DFT results

Ni2AuIn (P4/mmm), +1.5% biaxial strain in the (100) plane / TASK / electronic DOS in a window of about ±0.2 eV centered on the Fermi energy 0.276 states/eV per atom / mean carrier speed at the Fermi energy 4.260 10⁵ m/s